[DFT (PBEsol)] AuAgPd2Sb8 (I4/mmm, No. 139): unit cell volume = 589.0 Å³, number of atoms in the cell = 24, volume per atom = 24.54 Å³
[SevenNet-l3i5 (machine-learned potential)] Sc4SbTe3 (Cmmm, No. 65): unit cell volume = 408.2 Å³, number of formula units Z = 2
[mBEEF] Pd2VLi (P4/mmm, No. 123): unit cell volume (4 atoms) = 53.19 Å³, volume per atom = 13.30 Å³
[r2SCAN meta-GGA] RbInH2 (C2/m): unit cell volume = 829.4 Å³, number of atoms in the cell = 32
[HSE06 hybrid DFT] TaGe (P3m1): unit cell volume (Z = 4) = 140.7 Å³
[r²SCAN+SOC] VRh (P2/m): unit cell volume (6 atoms) = 80.35 Å³, volume per atom = 13.39 Å³
[MACE-MPA-0 (machine-learned potential)] CuRuHfSc (F-43m, No. 216): unit cell volume = 271.2 Å³, number of formula units Z = 4
[PET-OMat-S (machine-learned potential)] PbCdZn2 (F-43m, No. 216): unit cell volume = 358.5 Å³, number of formula units Z = 4
[r²SCAN+rVV10] ScSe5 (Cmcm, No. 63): unit cell volume (24 atoms) = 617.0 Å³
[r2SCAN meta-GGA] Al2TeO6 (P321): unit cell volume = 259.2 Å³, number of atoms in the cell = 27
[DFT-LDA] AgIr2Y2 (Immm, No. 71): unit cell volume = 196.7 Å³, number of formula units Z = 2
[HISS] CaBaS2 (P63/mmc, No. 194): unit cell volume (8 atoms) = 218.8 Å³